First-principles data

Experimentally, Na2Fe2O4 (phase not stated) has a standard entropy of 176.56 J/(mol K) (298 K). With r²SCAN+U, we obtain for NaFeO2 (P41212) a S_vib(50 K) of 6.8 J/(mol K), a S_vib(100 K) of 23.6 J/(mol K), a S_vib(200 K) of 59.2 J/(mol K), a S_vib(298 K) of 88.0 J/(mol K), a S_vib(600 K) of 149.2 J/(mol K) and a S_vib(1000 K) of 198.4 J/(mol K).
With r²SCAN, we obtain for FeCoP (Pnma) a S_vib(50 K) of 2.1 J/(mol K), a S_vib(100 K) of 13.5 J/(mol K), a S_vib(200 K) of 42.3 J/(mol K), a S_vib(298 K) of 66.0 J/(mol K), a S_vib(600 K) of 114.0 J/(mol K) and a S_vib(1000 K) of 151.2 J/(mol K).
Calculations on D024 TiPt3 (P63/mmc) with r²SCAN yield a S_vib(50 K) of 16.4 J/(mol K), a S_vib(100 K) of 54.0 J/(mol K), a S_vib(200 K) of 111.6 J/(mol K), a S_vib(298 K) of 148.8 J/(mol K), a S_vib(600 K) of 217.2 J/(mol K) and a S_vib(1000 K) of 268.0 J/(mol K).
With r²SCAN+U, we obtain for Ba3Fe2SnO9 (P-3m1, no. 164) a S_vib(50 K) of 24 J/(mol K), a S_vib(100 K) of 93 J/(mol K), a S_vib(200 K) of 242 J/(mol K), a S_vib(298 K) of 362 J/(mol K), a S_vib(600 K) of 602 J/(mol K) and a S_vib(1000 K) of 788 J/(mol K).
Calculations on La3AlVSe7 (P6_3, no. 173) with r²SCAN+rVV10 yield a S_vib(50 K) of 58 J/(mol K), a S_vib(100 K) of 168 J/(mol K), a S_vib(200 K) of 335 J/(mol K), a S_vib(298 K) of 445 J/(mol K), a S_vib(600 K) of 648 J/(mol K) and a S_vib(1000 K) of 799 J/(mol K).
With r²SCAN, we obtain for LaZnPO (P4/nmm, no. 129) a S_vib(50 K) of 10.8 J/(mol K), a S_vib(100 K) of 36.0 J/(mol K), a S_vib(200 K) of 82.0 J/(mol K), a S_vib(298 K) of 115.6 J/(mol K), a S_vib(600 K) of 181.2 J/(mol K) and a S_vib(1000 K) of 231.2 J/(mol K).
With r²SCAN+rVV10, we obtain for MgAl2Se4 (I-42m) a S_vib(50 K) of 25.9 J/(mol K), a S_vib(100 K) of 74.2 J/(mol K), a S_vib(200 K) of 156.8 J/(mol K), a S_vib(298 K) of 217.0 J/(mol K), a S_vib(600 K) of 331.8 J/(mol K) and a S_vib(1000 K) of 420.0 J/(mol K).
With r²SCAN, we obtain for ZnVO3F (P2_1/m, no. 11) a S_vib(50 K) of 8.4 J/(mol K), a S_vib(100 K) of 31.2 J/(mol K), a S_vib(200 K) of 81.0 J/(mol K), a S_vib(298 K) of 123.0 J/(mol K), a S_vib(600 K) of 211.8 J/(mol K) and a S_vib(1000 K) of 284.4 J/(mol K).
With r²SCAN, we obtain for Cu4TiS4 (I-42m, no. 121) a S_vib(50 K) of 27.9 J/(mol K), a S_vib(100 K) of 89.1 J/(mol K), a S_vib(200 K) of 195.3 J/(mol K), a S_vib(298 K) of 272.7 J/(mol K), a S_vib(600 K) of 421.2 J/(mol K) and a S_vib(1000 K) of 533.7 J/(mol K).
With r²SCAN, we obtain for Zr2FePdBi2 (I-42d, no. 122) a S_vib(50 K) of 23.4 J/(mol K), a S_vib(100 K) of 75.6 J/(mol K), a S_vib(200 K) of 159.0 J/(mol K), a S_vib(298 K) of 214.8 J/(mol K), a S_vib(600 K) of 316.8 J/(mol K) and a S_vib(1000 K) of 392.4 J/(mol K).
With r²SCAN, we obtain for NaCaSiO3(OH) (P2_1, no. 4) a S_vib(50 K) of 8.0 J/(mol K), a S_vib(100 K) of 32.8 J/(mol K), a S_vib(200 K) of 88.0 J/(mol K), a S_vib(298 K) of 135.2 J/(mol K), a S_vib(600 K) of 240.0 J/(mol K) and a S_vib(1000 K) of 330.4 J/(mol K).
With r²SCAN+rVV10, we obtain for BiB4O6(OH)3 (P-1, no. 2) a S_vib(50 K) of 22 J/(mol K), a S_vib(100 K) of 65 J/(mol K), a S_vib(200 K) of 148 J/(mol K), a S_vib(298 K) of 223 J/(mol K), a S_vib(600 K) of 410 J/(mol K) and a S_vib(1000 K) of 585 J/(mol K).